Simulation summary

As₂F₈Sr (space group C2/m)
functional: SevenNet-l3i5+D3(BJ) (machine-learned potential)
volume of the conventional unit cell: 323.3 Å³
number of formula units Z: 2
volume per atom: 14.70 Å³

AlAs₅Ga₃In (space group R3m)
functional: GGA-PBEsol
unit cell volume (hexagonal axes): 713.3 Å³
number of formula units Z: 3
volume per atom: 23.78 Å³

Cu4AuGa (space group Pmmn)
functional: r²SCAN
volume of the unit cell: 156.2 Å³
number of atoms in the cell: 12

AsClTe (space group R3m)
functional: r2SCAN+rVV10
volume of the unit cell (hexagonal axes): 243.6 Å³
number of atoms in the cell: 9
volume per atom: 27.07 Å³

F₇PSr (space group P2₁/m)
functional: r²SCAN
cell volume V: 244.1 Å³
number of formula units Z: 2
volume per atom: 13.56 Å³

LaOScSe₂ (space group P4/nmm)
functional: MACE-MPA-0 (machine-learned potential)
volume of the conventional unit cell: 222.7 Å³
number of atoms in the cell: 10

CMo₂ (space group P3̄1m)
functional: PET-OMAD-S (machine-learned potential)
volume of the unit cell (Z = 3): 109.9 Å³

BiCuK₃MgO₆ (space group C2)
functional: PET-OMat-S (machine-learned potential)
unit-cell volume (24 atoms): 342.8 Å³